DFT results

Sr3Zn9Al2 [Immm] by r2SCAN → CIELAB lightness 85, colour parameter a* 1, CIELAB b* 0.00, CIELAB chroma C* 1
HfCs2F6 [P-3m1], Cl substituting for F (ClF) by r2SCAN with HSE06 band edges (remark: further charges may be stable) → unpaired electron count at charge +2 0.00, unpaired electron count at charge +1 1, unpaired electron count at charge 0 0.00